Computed values

MAX-phase V$_{2}$GaC, (0001)-plane biaxial strain: +3% | MS-PBEl | DOS near E$_{F}$ (about ±0.2 eV) 0.606 states/eV per atom | strain-induced change in total energy 17.33 meV per atom | avg. in-plane stress (+ = tension) 7.450 GPa
EuSn$_{2}$Br$_{6}$ (R-3m) | r2SCAN+rVV10 | Eu 5d PDOS at E$_{F}$ (states/eV/Eu atom) 0.007 | Eu 4f PDOS at E$_{F}$ (states/eV/Eu atom) 1.67 | Sn 5s PDOS at E$_{F}$ (states/eV/Sn atom) 0.00 | Sn 5p PDOS at E$_{F}$ (states/eV/Sn atom) 0.010 | Br 4p PDOS at E$_{F}$ (states/eV/Br atom) 0.004
Sr2Te3O8 (C2/c), electrons | r2SCAN + spin-orbit coupling | (PF/τ)_max (300 K) 12 ×10¹⁰ W/(m K² s)
ScNi$_{4}$Cd (F-43m) | r²SCAN | bulk modulus 161 GPa
CsLi$_{2}$BrCl$_{2}$ (Cmcm) | r2SCAN+rVV10 | E_above_hull 47 meV per atom | cohesive energy 3.41 eV atom⁻¹ | theoretical density 3.04 g cm⁻³
Ag$_{2}$Se$_{3}$ (Immm) | r²SCAN | formation energy from the elements 0.1 eV atom⁻¹
Cu$_{7}$Al (Fm-3m) | r²SCAN | highest phonon energy ħω_max 40 meV
Sr$_{2}$Mg$_{3}$In$_{2}$ (C2/m) | r²SCAN | magnetization 0.015 T | spin polarization of the density of states at the Fermi level 3 %
Y$_{4}$RuCu$_{2}$Zn (R-3m), (11-20) slab, film thickness 12.2 Å | HSE06 (remark: doubtful: it includes the strain energy of another functional's geometry) | surface energy γ 1.1 J/m²
BaNi$_{2}$Si (Pmmn), (1 0 0) slab, film thickness 4.0 Å | MACE-MPA-0 (machine-learned potential) | surface energy γ 1.0 J/m²
Sr$_{2}$SnO$_{2}$SeS (Cm), (100)-plane biaxial strain: -1% | r²SCAN | calculated bandgap 2.6 eV
C$_{9}$H$_{9}$ClN$_{4}$O (P-1) | r2SCAN+rVV10 | hole eff. mass (b direction) 3.6 mₑ | hole band mass in a direction inclined at 4° to [100] 23 mₑ
NbNiSi (P4/nmm) | MACE-MPA-0 (machine-learned potential) | volume per atom 14 Å³/atom
InGa$_{2}$AlO$_{6}$ (R-3), (0001)-plane biaxial strain: -0.75% | DD-RSH-CAM | calculated bandgap 6.2 eV
ZrAgZn (P6$_{3}$/mmc) | r²SCAN | bulk modulus 111 GPa
CsLu$_{7}$S$_{11}$ (Cmce) | r2SCAN+D3 | formation energy from the elements -2.3 eV atom⁻¹
Hf6Ni2S (C2/m) | r²SCAN | interband ε$_{2}$ at 3 eV 13 | interband ε$_{2}$ at 5 eV 9.0
Ga$_{3}$Ge (P4/mmm) | r²SCAN | unscreened plasma energy of the conduction electrons 12.27 eV | lowest principal unscreened plasma frequency 11.37 eV | first (lowest) plasmon energy 14.68 eV | −ε$_{1}$/ε$_{2}$ at 633 nm 2.6 | total solar absorptance of an opaque surface 8 % | visible transmittance T$_{vis}$ at a film thickness of 10 nm 9 %
FeVO4 (P-1) | r2SCAN+U+rVV10 | θ$_{CW}$ -74 K
Co$_{3}$Ru (I4/mmm), 99Ru Mössbauer effect | r²SCAN | isomer shift (IS) at the Ru site relative to Ru metal -0.13 mm/s | Ru Mössbauer quadrupole coupling constant e²qQ -0.07 mm/s | main component V$_{zz}$ of the EFG tensor at Ru -0.85 ×10²¹ V/m² | electric field gradient asymmetry η at the ruthenium nucleus 0.00
MnSb$_{3}$(PO$_{4}$)$_{6}$ (P1) | r2SCAN+U and HSE06 (remark: signs depend on the cell's orientation) | e11 coefficient -0.08 C m⁻² | e12 coefficient 0.07 C m⁻² | e13 coefficient 0.01 C m⁻² | e14 coefficient 0.09 C m⁻² | e15 coefficient 0.12 C m⁻² | e16 coefficient 0.06 C m⁻²
RbRe$_{2}$O$_{2}$F$_{9}$ (P2/c) | r2SCAN+rVV10 | volume per atom 14 Å³/atom
Cs2HgZn2Cl6 (P-1) | r2SCAN+rVV10 | E_above_hull 84 meV per atom | cohesive energy 2.84 eV atom⁻¹ | theoretical density 3.64 g cm⁻³ | spin-orbit-corrected formation energy per atom -1.605 eV atom⁻¹
FeCoAlB$_{2}$ (Amm2) | r²SCAN | volume dependence of the magnetic moment, ∂ln m/∂ln V 1.75 | B 216 GPa